{"compound": "RbCl (110) (Fm-3m) deposited on Pb₂O₃ (100) (P2₁/c)", "method": "r2SCAN+rVV10", "work of separation [J/m^2]": 0.326, "minimum distance across the interface d_min [Å]": 2.78, "dipole potential step across the interface [eV]": -0.435}
{"compound": "CoSi₂ (111) (Fm-3m) deposited on MoP₂ (111) (Cmc2₁), fit 2", "method": "r2SCAN+rVV10", "work of separation [J/m^2]": 2.32, "minimum distance across the interface d_min [Å]": 2.23, "contact potential difference Φ(CoSi₂) − Φ(MoP₂) [eV]": 0.299}
{"compound": "NbSe₂ (0001) (P6₃/mmc) deposited on Ra (110) (Im-3m)", "method": "r2SCAN+rVV10", "work of separation [J/m^2]": 1.79, "minimum distance across the interface d_min [Å]": 3.06, "contact potential difference Φ(NbSe₂) − Φ(Ra) [eV]": 3.41}
{"compound": "Fe₃Al₂Si₄ (010) (Cmcm) deposited on PbSe (110) (Fm-3m)", "method": "r2SCAN+rVV10", "remark": "this method failed a lab check: work of separation", "work of separation [J/m^2]": 1.57}
{"compound": "Bi₂GeO₅ (100) (Cmc2₁) deposited on ZrS₃ (001) (P2₁/m)", "method": "r2SCAN+rVV10", "work of separation [J/m^2]": 0.311, "minimum distance across the interface d_min [Å]": 3.06, "dipole potential step across the interface [eV]": 0.261}
{"compound": "In₄Te₃ (010) (Pnnm) deposited on ZnS (110) (F-43m)", "method": "r2SCAN+rVV10", "work of separation [J/m^2]": 0.202, "minimum distance across the interface d_min [Å]": 2.77, "dipole potential step across the interface [eV]": -0.371}
{"compound": "Fe (110) (Im-3m) deposited on CsCuO (110) (Cmcm)", "method": "r2SCAN+rVV10", "remark": "this method failed a lab check: work of separation", "work of separation [J/m^2]": 0.477}
{"compound": "K(110) on Hf-ended SrHfO3(101) (orthorhombic perovskite structure)", "method": "r2SCAN+rVV10", "remark": "this method failed a lab check: a work of adhesion's change between two substrates", "work of separation [J/m^2]": 0.690, "adhesion work (no more than twice the surface energy of the metal) [J/m^2]": 0.265, "Young–Dupré contact angle [degrees]": 0}
{"compound": "TbZn (100) (Pm-3m) deposited on Al₂O₃ (100) (C2/m)", "method": "r2SCAN+rVV10", "remark": "this method failed a lab check: work of separation", "work of separation [J/m^2]": 0.84}
{"compound": "Ir₂Si (001) (Pnma) deposited on ScSb (100) (Fm-3m)", "method": "r2SCAN+rVV10", "work of separation [J/m^2]": 2.33, "minimum distance across the interface d_min [Å]": 2.58, "contact potential difference Φ(Ir₂Si) − Φ(ScSb) [eV]": 0.98}
{"compound": "InSe (0001) (P6₃/mmc) deposited on Al₂O₃ (0001) (R-3c)", "method": "r2SCAN+rVV10", "work of separation [J/m^2]": 0.371, "minimum distance across the interface d_min [Å]": 2.79, "dipole potential step across the interface [eV]": -0.295}
{"compound": "MnGa (001) (P4/mmm) deposited on TaRuSb (100) (F-43m)", "method": "r2SCAN+rVV10", "remark": "this method failed a lab check: work of separation", "work of separation [J/m^2]": 3.26}